Computed values

Crystal	Symmetry	System	Theory	Remark	Result
β-gallium oxide	C2/m, no. 12	defect pair of calcium substituting for gallium and the gallium vacancy	HSE	Ca_Ga–v_Ga(-3) may not be converged; Ca_Ga–v_Ga(-4) may not be converged; Ca_Ga–v_Ga can rearrange into a lower defect	(3−/4−) CTL above the VBM 2.55 eV; (3−/4−) CTL below the CBM 1.64 eV
cubic zirconium oxysulfide	-	oxygen self-interstitial	r2SCAN with HSE06 band edges	-	(2+/1+) CTL above the VBM 0.37 eV; (2+/1+) CTL below the CBM 3.17 eV; (1+/0) CTL above the VBM 0.57 eV; (1+/0) CTL below the CBM 2.97 eV; (0/2−) CTL above the VBM 2.75 eV; (0/2−) CTL below the CBM 0.79 eV